Computed values

Crystal, Space group, System, experiment, Functional, Remark, Result
V2GaC MAX phase, -, "Ag_Ga, 1 in 8", -, DFT (r2SCAN), -, lattice constant a 2.920 Å; lattice constant c 12.90 Å; mean distance from the doped site to its 12 nearest neighbours 2.841 Å; change in volume per atom 1.078 %
Sr2Zr7O16, R-3, at 300 K, -, DFT (r2SCAN), -, lattice thermal conductivity 6.0 W/(m K); isotopically pure lattice thermal conductivity 6.1 W/(m K); lattice thermal conductivity in 100 nm grains 4.1 W/(m K); lattice thermal diffusivity 2.4 mm²/s; isochoric heat capacity 2.52 MJ/(m³ K); heat capacity weighted anharmonic linewidth percent of frequency 2.3
SrSn(IO3)6, R-3, -, -, DFT (r2SCAN), -, energy above hull 0.0 meV/atom; cohesive energy 3.19 eV/atom; density 5.52 g/cm³; formation energy with spin-orbit coupling -0.725 eV/atom
ordered In0.25Ga0.75N, P3m1, "N_i, in equilibrium with the phases into which the crystal would decompose", -, r2SCAN with HSE06 band edges, -, formation energy with Fermi level in mid gap 3.59 eV
Cs2NaNbOF5, I4mm, -, -, DFT (LDA), "doubtful: the average over energy may be far from the value at the Fermi level itself, and can even change the other way", density of states within about 0.2 eV of the Fermi level 0.539 states/eV per atom
YCrSnO6, Cc, -, -, r2SCAN+U, -, elastic constant (C46) -23.5 GPa
Co2Sc2Se5, R-3m, -, -, r2SCAN+rVV10, -, largest atomic moment 2.15 μB; magnetisation 0.00 T; size of the spin polarisation at Fermi level 0.00 %; lead of parallel spins over the best other order -131 meV per magnetic atom
MnBrCl, C2/m, -, -, r2SCAN+U+rVV10, -, magnetic moment 0.00 μB per atom
ordered Mg0.4Cd0.6Se, I-4m2, "V_Se, site 2c at 0 0.5 0.25", -, DD-RSH-CAM, -, transition level above valence band (+2/0) 1.79 eV; transition level below conduction band (+2/0) 1.13 eV
Ca3Y3Sn4, Amm2, -, -, DFT (r2SCAN), -, unscreened plasma energy of free electrons 1.58 eV; least unscreened plasma energy over polarisations 1.52 eV; lowest plasmon 12.86 eV; sunlight absorbed by an opaque piece 53 %; daylight through a 10 nm film 27 %; width of hyperbolic range 0.00 eV
ordered SrGa1.5Al2.5, P-4m2, -, -, PET-MAD-S 1.6 (machine-learned potential), -, lowest optical phonon at the zone centre (negative if imaginary) 48.17 cm⁻¹
CsPuCl5, C2/c, -, -, r2SCAN+rVV10, -, volume 31.7 Å³ per atom
Pnma HfSi(210) on P63mc AlN(11-20), -, -, -, r2SCAN+rVV10, this method failed a lab check: work of separation, work of separation 2.10 J/m²
RhPd12Pt3, P4/mmm, -, -, r2SCAN+SOC, -, magnetic anisotropy constant 0.68 MJ/m³; magnetic anisotropy energy 1.0 meV per magnetic atom; magnetic anisotropy field 5.4 T; magnetic hardness parameter 2.90; bound on the energy product 20 kJ/m³; spin magnetisation 0.32 T
InSiSe3, P-31m, -, -, AFQMC on cohesion (with the RPA's size correction), -, cohesive energy by AFQMC 3.643 eV per atom; share of the cohesive energy that comes from correlation 46 %
Co2NiSb6, P-31m, -, -, DFT (r2SCAN), -, mean Bader charge (Co) -0.34 e; mean Bader charge (Ni) -0.25 e; mean Bader charge (Sb) 0.16 e
ScTiAg, Cmcm, -, -, DFT (r2SCAN), -, width of hyperbolic range 0.00 eV; mean interband ε2 from 800 to 2500 nm 39
andalusite (Al2SiO5), -, "Mg_Al, site 4e at 0 0 0.24", -, hybrid DFT (HSE06), further charges may be stable, transition level above valence band (0/-1) 1.25 eV; transition level below conduction band (0/-1) 5.58 eV
Al2O3, C2/m, -, "Al2O3 (corundum, R-3c): shear modulus 163 GPa (polycrystal, 298 K); Al2O3 (phase not stated): Young's modulus 390 GPa (filament)", DFT (r2SCAN), -, shear modulus 61 GPa; Young's modulus 156 GPa
La14MgIn(100) surface, P4/mmm, "outermost layer 4 La, subsurface La3In", -, DFT (r2SCAN), -, work function 2.94 eV
LaMg3Ga2, C2/m, -, -, DFT (r2SCAN), -, mean Bader charge (La) 1.38 e; mean Bader charge (Mg) 1.31 e; mean Bader charge (Ga) -2.65 e
K2BaMo2O8, R-3m, -, -, DFT (r2SCAN), -, "electrons per atom (filled shells, K 3p) 6.0; band centre from the valence band top (filled shells, K 3p) -10.61 eV; electrons per atom (filled shells, Ba 5p) 6.0; band centre from the valence band top (filled shells, Ba 5p) -9.83 eV; electrons per atom (filled shells, Mo 4d) 3.5; band centre from the valence band top (filled shells, Mo 4d) -3.09 eV"
ordered Hf0.5Zr0.5O2, Pmmn, -, -, DFT (r2SCAN), doubtful, hole mass (harmonic mean over directions) 1.582 m_e
TmRu2Si2, I4/mmm, -, -, DFT (r2SCAN), -, permittivity at 633 nm (ε1) 6.0; permittivity at 633 nm (ε2) 14